r2SCAN + SOC predicts that AgCuCdSiS4 in I-4 (remark: The undoped crystal's own electrons and holes change the coefficient by 10 μV/K or more up to 10¹⁸ per cm³ at 900 K, and the second set's often at heavier doping and lower temperature too. Those values hang on the gap, and on giving electrons and holes the same relaxation time. r2SCAN usually makes a gap too narrow. HSE06 gives these bands a gap of 2.10 eV) has a undoped Seebeck coefficient with scattering by density of states (900 K) of -664 μV/K. r2SCAN+rVV10 gives AlSb(110) [F-43m] on BaZnO2(10-10) [P3121] a work of separation of 1.84 J/m², a shortest distance across of 1.73 Å and an interface dipole of 2.50 eV.